Calculated properties

an amorphous solid of 38.3% CaO, 18.5% Al2O3, 36.8% SiO2, 6.5% MgO by moles | r2SCAN+rVV10 (remark: a learned potential made the glass) | harmonic phonon specific heat at 500 K: 0.939 J/g·K | harmonic phonon specific heat at 600 K: 0.985 J/g·K
monoclinic C14H10AgN5O3S2 (P2/c) | r2SCAN+rVV10 | volumetric mass density: 2.10 g/cm^3
monoclinic SrRu2S4O2 (C2), +2% (001) biaxial strain | DFT (PBEsol) | atomic volume: 18.2 Å³/atom
monoclinic TlGeICl2 (Cm) | r2SCAN+rVV10 | average electron effective mass: 0.15 m0
triclinic Gd4Zr3O12 (P-1) | DFT (r2SCAN) | elastic stiffness constant C24: 7.8 GPa | elastic stiffness constant C25: -6.1 GPa | elastic stiffness constant C26: -3.3 GPa | elastic stiffness constant C34: 3.3 GPa | elastic stiffness constant C35: 19.8 GPa | elastic stiffness constant C36: -12.7 GPa
SrTiO3(100) on a PbSe(100) substrate | r2SCAN+rVV10 with HSE06 band edges | barrier height for holes going from SrTiO3 to PbSe: -2.67 eV
monoclinic indium monoselenide (C2/m), calculated at 300 K | r2SCAN+rVV10 | frequency at 50% cumulative lattice thermal conductivity for 100 nm grains: 42 1/cm | frequency at 90% cumulative lattice thermal conductivity for 100 nm grains: 90 1/cm
tetragonal Sc4CON2 (I4/mmm) | DFT (r2SCAN) | atomic volume: 11.6 Å³/atom
trigonal LaPdBr (P-3m1) | hybrid DFT (HSE06) | theoretical VBM–CBM gap: 0.99 eV
IrSiTe (P21/c) | GAM (remark: doubtful) | hole eff. mass (directional harmonic avg.): 0.354 m0
tetragonal BaTiN2 (P4/nmm) | hybrid DFT (HSE06) | theoretical VBM–CBM gap: 1.72 eV
orthorhombic LuRuGe (Pnma) | DFT (r2SCAN) | per-atom electron population of the occupied Lu(5d) states: 2.1 | E_F-referenced center of mass of the occupied Lu 5d partial DOS: -2.60 eV | per-atom electron population of the occupied Lu(4f) states: 14 | E_F-referenced center of mass of the occupied Lu 4f partial DOS: -4.53 eV | per-atom electron population of the occupied Ru(4d) states: 7.5 | E_F-referenced center of mass of the occupied Ru 4d partial DOS: -2.08 eV
monoclinic Ni2NbPO7 (Cm) | DFT (PBEsol) (remark: not the ground state) | wavenumber of the lowest-lying optical phonon at the Brillouin zone centre (negative if imaginary): 79.15 1/cm
monoclinic Ba2SnPbO6 (C2/m) | DFT (LDA) (remark: doubtful: the cell and its end members may not have kept one structure) | mixing enthalpy with respect to Imma BaPbO3 and Imma BaSnO3: 7.109 meV per atom
stannite-type Cu2ZnGeTe4, +1% (110) biaxial strain | PET-OMAD-S (machine-learned potential) | strain energy: 1.595 meV per atom | mean in-plane stress σ_∥ (positive = tensile): 0.925 GPa
chalcopyrite ZnSiSb2, Sb antisite on the Si site (Sb(Si)), at the allowed chemical potentials that minimize its formation energy | r2SCAN+rVV10 with HSE06 band edges (remark: further charges may be stable) | E_form (E_F at midgap): 0.80 eV